At the r2SCAN+rVV10 with HSE06 band edges level, tetragonal CdZnTe₂(100) [zincblende (110)] grown on half-Heusler TmNiSb(110) (remark: 4f levels left out) shows a barrier height for holes going from CdZnTe₂ to TmNiSb of -1.26 eV and a barrier height for electrons going from TmNiSb to CdZnTe₂ of -0.12 eV.
According to r2SCAN+rVV10 with HSE06 band edges, Fd-3m La2Hf2O7(110) on F-43m ZnTe(110) has a barrier height for holes going from La₂Hf₂O₇ to ZnTe of -2.30 eV and a barrier height for electrons going from ZnTe to La₂Hf₂O₇ of 1.57 eV.